We ran r2SCAN+rVV10 on LiSrSb (space group Pnma) and found that its volume of the conventional unit cell (Z = 4) is 325.7 Å³.
We ran PET-MAD-S 1.6+D3(BJ) (machine-learned potential) on ordered GaTe<sub>0.25</sub>Se<sub>0.25</sub>S<sub>0.5</sub> (space group P3m1, trigonal) and found that its volume of the conventional unit cell (8 atoms) is 193.5 Å³.
When Mg<sub>2</sub>Au<sub>4</sub>AgAl (space group R-3m, rhombohedral) is calculated with PET-MAD-S 1.6 (machine-learned potential), the volume of the conventional unit cell (hexagonal axes, 24 atoms) is 411.5 Å³.
We ran r2SCANh on Ba2InUS6 (space group P21/c) and found that its volume of the conventional unit cell (Z = 2) is 526.4 Å³.